HSE06 hybrid DFT run on LaCrH₆ (R3̄m) (remark: not the ground state) finished: unit cell volume (hexagonal axes) = 229.4 Å³, number of formula units Z = 3
DFT (PBEsol) run on Zr₄BN₃ (Pm3̄m) finished: conventional cell volume = 98.51 Å³, number of formula units Z = 1
rVV10 run on C₁₀H₁₀I₄N₂Pt (C2/m) finished: unit-cell volume (Z = 2) = 783.2 Å³, volume per atom = 14.50 Å³
r2SCAN+rVV10 run on ScAuAl₂ (Cmcm) finished: cell volume V = 282.7 Å³, number of formula units Z = 4
r2SCAN meta-GGA run on 1T-HfTe2 (P-3m1) finished: conventional cell volume (Z = 1) = 97.11 Å³
DFT-LDA run on MgHg2ZnSe4 (I-42m) finished: conventional cell volume = 411.5 Å³, number of atoms in the cell = 16, volume per atom = 25.72 Å³
vdW-DF run on CaF2 (Pmc21) finished: unit-cell volume = 89.07 Å³, number of formula units Z = 2
r2SCAN meta-GGA run on ScRu₂As₂ (Fmmm) finished: cell volume = 334.2 Å³, number of formula units Z = 4
r2SCAN meta-GGA run on TiMoNi2Zn2 (P-3m1) finished: unit cell volume = 77.62 Å³, number of atoms in the cell = 6, volume per atom = 12.94 Å³
DFT (PBEsol) run on CdZnSnSe4 (I-4) finished: volume of the unit cell (Z = 2) = 369.3 Å³, volume per atom = 26.38 Å³
HSE06 hybrid DFT run on MgPb₄Se₅ (C2/m) finished: unit cell volume = 553.6 Å³, number of atoms in the cell = 20
DFT (PBE) run on ZrNbF₆ (Fm3̄m) finished: unit cell volume = 584.3 Å³, number of atoms in the cell = 32
r2SCAN meta-GGA run on Nb3In (Pm-3n) finished: cell volume V (Z = 2) = 149.4 Å³
r2SCAN meta-GGA run on LaPd₂B₂C (I4/mmm) finished: conventional cell volume = 161.4 Å³, number of atoms in the cell = 12, volume per atom = 13.45 Å³
r2SCAN+rVV10 run on ErZrSbO₅ (C2/m) finished: cell volume V = 428.8 Å³, number of atoms in the cell = 32
DFT (PBEsol) run on Zr₄SnSiGe₂ (Cm) finished: unit-cell volume = 608.7 Å³, number of formula units Z = 4
r2SCAN meta-GGA run on CaGeWO₆ (Pna2₁) finished: volume of the conventional unit cell (Z = 4) = 407.5 Å³, volume per atom = 11.32 Å³
r2SCAN meta-GGA run on edenharterite TlPbAs₃S₆ finished: unit cell volume = 4516 Å³, number of formula units Z = 16, volume per atom = 25.66 Å³
SCAN run on NiB (nickel monoboride) (Cmcm) finished: cell volume = 62.74 Å³, number of atoms in the cell = 8, volume per atom = 7.843 Å³
r2SCAN+rVV10 run on ZrNiAgAl (P6̄m2) finished: volume of the unit cell (Z = 2) = 130.7 Å³
SevenNet-l3i5 (machine-learned potential) run on CsBiSTe (R3m) finished: cell volume V (hexagonal axes, 12 atoms) = 440.3 Å³
PET-OMat-S (machine-learned potential) run on Hf₃Ti₅N₈ (P2/m) finished: cell volume V = 167.3 Å³, number of atoms in the cell = 16, volume per atom = 10.46 Å³
rev-vdW-DF2 run on TaNb (Fd3̄m) finished: conventional cell volume (16 atoms) = 287.9 Å³
HSE03 run on WAlO₄ (Cmmm) finished: unit cell volume (12 atoms) = 118.3 Å³
r2SCANh run on BiCuOSe (bismuth copper oxyselenide) (P4/nmm) finished: conventional cell volume = 137.7 Å³, number of formula units Z = 2
r2SCAN meta-GGA run on NaCa₂CmTe₄ (I4/mmm) finished: unit-cell volume = 518.2 Å³, number of atoms in the cell = 16
HISS run on NiAuSn₆ (R3̄) finished: conventional cell volume (hexagonal axes) = 565.8 Å³, number of atoms in the cell = 24
DFT (PBEsol) run on CuSn (P6/mmm) finished: unit-cell volume = 112.6 Å³, number of formula units Z = 3, volume per atom = 18.76 Å³
DFT (PBEsol) run on BaSb₂Al₂O₇ (R32) finished: cell volume (hexagonal axes, Z = 3) = 614.8 Å³
r2SCAN+rVV10 run on GaBr₂I (C2/m) finished: unit-cell volume (8 atoms) = 262.6 Å³
MACE-MPA-0 (machine-learned potential) run on Al3B3N3SbP2 (P31m) finished: unit cell volume = 152.9 Å³, number of formula units Z = 1
HSE06 hybrid DFT run on Al₅As₃Se₃ (Pmm2) finished: unit cell volume = 266.1 Å³, number of atoms in the cell = 11